Calculated properties

We ran PET-OMAD-S (machine-learned potential) on InAlPSb in R3m and found that its conventional cell volume (hexagonal axes) is 321.3 Å³, its number of formula units Z is 3 and its volume per atom is 26.77 Å³. We ran PBEsol on Pb₂SSe in R-3m and found that its conventional cell volume (hexagonal axes) is 324.4 Å³ and its number of formula units Z is 3. When Ba₂NaO₃ (barium sodium oxide) in Immm is calculated with HSE06, the conventional cell volume is 221.5 Å³, the number of atoms in the cell is 12 and the volume per atom is 18.45 Å³. When CaIn₂SbP in P6₃mc is calculated with SevenNet-0 (machine-learned potential), the conventional cell volume is 292.7 Å³, the number of atoms in the cell is 10 and the volume per atom is 29.27 Å³. When Sc₂SiSe in Cmcm is calculated with r²SCAN+rVV10, the conventional cell volume (16 atoms) is 304.0 Å³ and the volume per atom is 19.00 Å³. We ran SevenNet-l3i5+D3(BJ) (machine-learned potential) on C10H8ClN3 in P-1 and found that its conventional cell volume (44 atoms) is 429.9 Å³ and its volume per atom is 9.771 Å³. When 2H-SnS2 in P-3m1 is calculated with r²SCAN+D3(BJ), the conventional cell volume is 69.04 Å³ and the number of atoms in the cell is 3. We ran r²SCAN+U on Ba2FeWO6 in R-3m and found that its conventional cell volume (hexagonal axes, Z = 6) is 840.6 Å³ and its volume per atom is 14.01 Å³. We ran rVV10 on MnVSe₃ (manganese vanadium selenide) in P2₁/m and found that its conventional cell volume is 202.4 Å³, its number of formula units Z is 2 and its volume per atom is 20.24 Å³. We ran r²SCAN on the Ta-Pt compound TaPt in Pmma and found that its conventional cell volume is 193.8 Å³, its number of formula units Z is 6 and its volume per atom is 16.15 Å³. When Ba₃Dy₂Zn₂As₂O₅ in P4₂/mnm is calculated with r²SCAN+rVV10, the conventional cell volume is 1072 Å³ and the number of formula units Z is 4. We ran MACE-MPA-0 (machine-learned potential) on ordered In₀.₅Al₀.₅N in P3m1 and found that its conventional cell volume is 158.8 Å³ and its number of atoms in the cell is 12. When Cs3PdAu in Pnma is calculated with PBE, the conventional cell volume (20 atoms) is 1078 Å³. We ran r²SCAN on the Mn-Ni compound MnNi₃ in P6₃/mmc and found that its conventional cell volume is 90.08 Å³, its number of atoms in the cell is 8 and its volume per atom is 11.26 Å³. We ran r²SCAN on SrAg2ZnAl in Imm2 and found that its conventional cell volume (10 atoms) is 219.2 Å³ and its volume per atom is 21.92 Å³. When LaTiN₂ (lanthanum titanium nitride) in P4/mmm is calculated with PET-OMat-S (machine-learned potential), the conventional cell volume is 58.01 Å³ and the number of atoms in the cell is 4.